DFT results

monoclinic Al6GaZn5 [P2/m, monoclinic] was studied in r²SCAN, where its Zn 3d projected DOS at the Fermi level (states/eV per Zn atom) equals 0.014, its Ga 4s projected DOS at the Fermi level (states/eV per Ga atom) equals 0.10, its Ga 4p projected DOS at the Fermi level (states/eV per Ga atom) equals 0.27 and its Al 3p projected DOS at the Fermi level (states/eV per Al atom) equals 0.26.
orthorhombic ordered TiTa0.5Nb0.5 [Cmcm, orthorhombic] was studied in r²SCAN, where its Ti 3d projected DOS at the Fermi level (states/eV per Ti atom) equals 1.17, its Ta 5d projected DOS at the Fermi level (states/eV per Ta atom) equals 0.95 and its Nb 4d projected DOS at the Fermi level (states/eV per Nb atom) equals 0.92.
Within r²SCAN, tetragonal Pt4Sc3Zn [P4/mmm, tetragonal] is found to have a Sc 3d projected DOS at the Fermi level (states/eV per Sc atom) of 0.43, a Pt 5d projected DOS at the Fermi level (states/eV per Pt atom) of 0.17 and a Zn 3d projected DOS at the Fermi level (states/eV per Zn atom) of 0.005.
Within r²SCAN, Mg3ZrZn4 [P4/mmm] is found to have a Zr 4d projected DOS at the Fermi level (states/eV per Zr atom) of 0.86 and a Zn 3d projected DOS at the Fermi level (states/eV per Zn atom) of 0.008.